DFT results

According to r2SCAN, under hydrostatic pressure, beta-quartz silicon(IV) oxide has a bulk modulus under hydrostatic pressure of 145 GPa.